DFT results

Compound & Method & Result \\
\hline
In(001) on top of LaNi$_2$(100), coincidence cell 2 & r2SCAN+rVV10 & smallest cross-interface atomic separation 2.55 Å; contact potential 1.12 eV \\
Pm-3m Ba3SnO(100) on I-42d CaGeN2(001) & r2SCAN+rVV10 & smallest cross-interface atomic separation 2.42 Å; interfacial dipole energy -1.36 eV \\
SiC$_2$N$_4$(111) on top of AcBr$_3$(10$\bar{1}$0) & r2SCAN+rVV10 & smallest cross-interface atomic separation 2.29 Å \\
Sc$_5$Ge$_3$(10$\bar{1}$1) on top of In$_6$S$_7$(001) & r2SCAN+rVV10 & smallest cross-interface atomic separation 2.44 Å; interfacial dipole energy -1.47 eV \\
WN(10$\bar{1}$0) on top of Sc$_2$Te$_3$(001) & r2SCAN+rVV10 & smallest cross-interface atomic separation 2.33 Å; interfacial dipole energy -0.0274 eV \\
Si(111) on top of SrMg$_2$As$_2$(0001) & r2SCAN+rVV10 & smallest cross-interface atomic separation 2.44 Å \\
CaTe(100) on top of Si(100), coincidence cell 2 & r2SCAN+rVV10 & smallest cross-interface atomic separation 2.69 Å; interfacial dipole energy -1.36 eV \\
Y$_3$Ge$_5$(010) on top of TmOI(001) & r2SCAN+rVV10 & smallest cross-interface atomic separation 3.36 Å; interfacial dipole energy 0.52 eV \\